Computed values

Se-As-Ge glass (31 at.% As and 30 at.% Ge, balance Se) was studied in r2SCAN with HSE06's shift (remark: a learned potential made the glass; this method failed a lab check: Tauc gap, between like materials), where its calculated optical gap E_opt from Tauc extrapolation equals 1.060 eV.
Within r2SCAN with HSE06's shift, hafnium aluminum silicon oxide glass (Al/(Hf+Al+Si) = 0.28, Si/(Hf+Al+Si) = 0.15) (remark: a learned potential made the glass) is found to have a calculated optical gap E_opt from Tauc extrapolation of 5.760 eV and a n(633 nm) of 1.878.
Within r2SCAN with HSE06's shift, silicon phosphorus oxide glass (Si₀.₇₉P₀.₂₁O₂.₁₀₅) (remark: a learned potential made the glass) is found to have a calculated optical gap E_opt from Tauc extrapolation of 7.885 eV and a n(633 nm) of 1.495.
aluminum sodium oxide glass (Na/(Al+Na) = 0.34) was studied in r2SCAN with HSE06's shift (remark: a learned potential made the glass), where its calculated optical gap E_opt from Tauc extrapolation equals 5.072 eV and its n(633 nm) equals 1.578.